Calculated properties

According to PBE, Nb3V3Ga2 [R32] has a unit cell volume (hexagonal axes, 24 atoms) of 374.9 Å³.
At the r²SCAN level, ordered Zr2Se2.5S0.5 [C2/m] shows a volume of the unit cell (20 atoms) of 457.6 Å³.
At the r²SCAN level, MgCd3Zn2S6 [Cm] shows a unit cell volume (24 atoms) of 550.1 Å³.
According to r2SCAN+rVV10, Rb3PbPu3Se8 [R-3m] has a unit cell volume (hexagonal axes) of 1480 Å³ and a number of formula units Z of 3.
According to LDA, CsCl-type CsAu [Pm-3m] has a unit cell volume of 65.57 Å³ and a number of atoms in the cell of 2.
At the r2SCAN+rVV10 level, GeSi4H2Br [C2/m] shows a volume of the conventional unit cell of 644.2 Å³ and a number of formula units Z of 4.
According to r²SCAN, BaCa2Au4 [P-1] has a volume of the conventional unit cell of 363.0 Å³, a number of formula units Z of 2 and a volume per atom of 25.93 Å³.
According to r²SCAN, SrBi2O3(TeO3) [R3] has a volume of the conventional unit cell (hexagonal axes, Z = 3) of 525.3 Å³.